| crystal | symmetry | case | functional | remark | result |
|---|---|---|---|---|---|
| barium calcium arsenide BaCaAs2 | P-62m | p-type carriers | HSE06 with spin–orbit coupling | - | peak thermoelectric power factor per relaxation time at room temperature 3.8 ×10¹⁰ W/(m K² s); peak thermoelectric power factor per relaxation time at 600 K 12 ×10¹⁰ W/(m K² s); peak thermoelectric power factor per relaxation time at 900 K 20 ×10¹⁰ W/(m K² s) |
| VRh3Zn2 | Cmmm | - | r²SCAN | - | average interband ε₂ between 800 and 2500 nm 34 |
| potassium lanthanum sulfide KLaS2 | R-3m | - | r2SCAN+rVV10 and r2SCAN | - | wavenumber of the most intense infrared band 174 cm⁻¹; IR intensity of the most intense mode 1212 km/mol; total integrated IR intensity 1517 km/mol; highest polar LO phonon frequency 294 cm⁻¹ |
| β-Si3N4 | - | Al(Si)–B(Si) pair | HSE06 | the host may rearrange around Al_Si–B_Si(+1) | binding energy of the complex (> 0 is attractive) for Al(Si)^× + B(Si)^× + h⁺ → (Al(Si)–B(Si))^• 1.03 eV |
| Sr2Pd4ZnAs3 | P-4m2 | - | r²SCAN | - | Im ε_inter at ħω = 3 eV 5.6; Im ε_inter at ħω = 5 eV 5.8 |
| rubidium thallium plutonium bromide Rb3Tl3PuBr8 | R-3m | - | r2SCAN+rVV10 | - | magnetic moment per atom 0.40 Bohr magnetons per atom |
| Y2Ni3Cu4 intermetallic | Fmmm | - | r²SCAN | - | reflectivity at 450 nm 50 %; reflectivity at 550 nm 52 %; reflectivity at 633 nm 58 %; reflectivity at 650 nm 60 % |
| C9H18Cl4N3O2P3 | P-1 | - | r2SCAN+rVV10 | - | ΔHf -0.41 eV/atom |
| chalcopyrite CuGaTe2 | I-42d | - | r2SCAN with spin–orbit coupling | The undoped crystal's own electrons and holes change the coefficient by 10 μV/K or more up to 10¹⁹ per cm³ at 900 K, and the second set's often at heavier doping and lower temperature too. Those values hang on the gap, and on giving electrons and holes the same relaxation time. r2SCAN usually makes a gap too narrow. HSE06 gives these bands a gap of 1.18 eV | 600 K conductivity-to-relaxation-time ratio (undoped) 0.0072 ×10¹⁸ per Ω m s; 900 K conductivity-to-relaxation-time ratio (undoped) 0.12 ×10¹⁸ per Ω m s |
| Ruddlesden-Popper Sr3Fe2O6 | - | strained +4.5% in shear between [001] and [110] | PET-OMat-S (machine-learned potential) | not the ground state | lowest zone-center optical phonon frequency (negative if imaginary) 71.76 cm⁻¹ |
| CeRhSi2 | Cmcm | - | r²SCAN | - | product of resistivity and electron mean free path along the least favourable axis 42.3 ×10⁻¹⁶ Ω m² |
| Pb7S2Se5 | C2/m | P(S) defect, 1-in-6 replacement | HSE06 | doubtful: it includes the strain energy of another functional's geometry | energy of substitution 1.99 eV |
| Cu3S2Se | R3m | - | SevenNet-0 (machine-learned potential) | - | Hill-averaged shear modulus GH 14.03 GPa; modulus of elasticity (Hill average) 39.78 GPa; second-order elastic constant C11 94.75 GPa; second-order elastic constant C12 71.56 GPa; second-order elastic constant C13 69.32 GPa; second-order elastic constant C33 123.3 GPa |
| Mg3Zn2STe4 | Cm | - | PBEsol | - | Hill-averaged shear modulus GH 16.52 GPa; modulus of elasticity (Hill average) 44.12 GPa; νH 0.335; longitudinal sound velocity vl (polycrystalline) 3.932 km s⁻¹; polycrystalline shear wave velocity 1.959 km s⁻¹ |
| Ag2HgSnTe2S2 | Fmm2 | tin-119 Mössbauer spectra | r2SCAN+rVV10 | - | Sn IS vs. CaSnO3 or SnO2 1.72 mm/s; ΔEQ(Sn) 0.07 mm/s; principal component of the electric field gradient at the tin site -0.79 ×10²¹ V/m²; η of the EFG at Sn 0.32 |
| Cs2Cu2CdBr6 | C2/m | - | r2SCAN+rVV10 shifted to the HSE06 gap | - | calculated absorption onset energy minus bandgap 0.18 eV; direct absorption edge (α = 10 μm⁻¹) 3.70 eV; α at 589 nm (direct transitions only) 3.0 per μm; maximum theoretical PV efficiency for a 0.5-micrometer-thick absorber (direct absorption only) 20.2 % |
| P4/mmm CoPt(001)/P42/mnm MnF2(100) interface | - | - | r2SCAN+rVV10 with HSE06 band edges | this method failed a lab check: a barrier's change between two metals on one substrate | ΦBn 2.69 eV; ΦBp 2.13 eV |
| CsAsH2 | Cm | - | r²SCAN | - | lowest zone-center optical phonon frequency (negative if imaginary) -104.2 cm⁻¹ |
| In4N2PAs | P3m1 | - | PBEsol | - | lowest zone-center optical phonon frequency (negative if imaginary) 31.96 cm⁻¹ |
| Rb6GeBr8 | R-3 | - | r2SCAN+rVV10 | - | average electron effective mass 3.00 m_0 |
| Be2Cd3SeS4 | Cm | - | PBEsol | - | lowest zone-center optical phonon frequency (negative if imaginary) 41.81 cm⁻¹; ⟨ε∞⟩ 6.247; long-wavelength index of refraction (isotropic average) 2.499 |
| TiTaFe4 intermetallic | F-43m | - | r²SCAN | - | unsigned on-site spin magnetic moment (Ti, w/ SOC) 0.84 Bohr magnetons; unsigned on-site spin magnetic moment (Ta, w/ SOC) 0.58 Bohr magnetons; unsigned on-site spin magnetic moment (Fe, w/ SOC) 2.38 Bohr magnetons; net spin magnetisation including spin-orbit coupling 7.22 μB per formula unit |
| Fr5CuO2Te | P4/mmm | biaxially strained by -1% in the (110) plane | HSE06 | - | lattice parameter a 6.109 Å; c lattice constant 9.622 Å; ρ 6.189 g/cc; average nearest-neighbor distance 2.750 Å; shortest Cu–neighbor distance in the first coordination shell 1.796 Å; maximum distance from Cu to its first-shell neighbors 1.796 Å |
| RhOF | Pnma | - | r²SCAN | - | ρ 6.30 g/cc; decomposition energy (negative if stable) 83 meV/atom; E_coh per atom 4.27 eV/atom |
| MgHfIr2 intermetallic | Fm-3m | - | r²SCAN | metallic, and in good metals electrons carry most of the heat | electronic thermal conductivity κe at room temperature estimated using the Wiedemann-Franz law 75 W/(m·K); B/G 1.88; longitudinal sound velocity vL 4.77 km s⁻¹; shear sound velocity 2.66 km s⁻¹; Debye velocity 2.96 km s⁻¹; Debye temperature θD 350 K; minimum lattice thermal conductivity 0.89 W/(m·K) |
| In2TeO6 | P321 | Te on In's site, site 3f at 0.71 0 0.5 | r2SCAN with HSE06 band edges | further charges may be stable | (3+/+) defect level above the top of the valence band 1.90 eV; (3+/+) defect level below the bottom of the conduction band 1.19 eV |
| mercury zinc oxide HgZn6O7 | P63 | - | DD-RSH-CAM with spin-orbit coupling | - | calculated energy by which the lowest direct gap exceeds the band gap with the DD-RSH-CAM functional 0.00 eV |
| WTeS/arsenene bilayer | - | - | r2SCAN+rVV10 with HSE06 band edges | this method failed a lab check: barrier for holes | valence band offset ΔEv (positive if lower in WTeS) 0.275 eV |
| Sc3Ni2Cu | P4/mmm | - | r²SCAN | - | Im ε_inter at ħω = 3 eV 9.1; Im ε_inter at ħω = 5 eV 9.2 |
| scandium zirconium phosphide ScZrP2 | P4/mmm | spin-orbit: if heavy | r2SCAN with the coupling to phonons | - | Sommerfeld coefficient γ (r2SCAN, SOC-corrected where applicable) 4.25 mJ/(mol K²) |
| gold nickel antimonide Au5NiSb | P4/mmm | - | PET-OMat-S (machine-learned potential) | - | ΔHf 0.07 eV/atom |
| PdNb2Se6 | C2/m | neutral Se vacancy (site 3 of 3), 27-atom cell | TASK | - | DOS near EF (about ±0.4 eV) 0.280 states/eV per atom |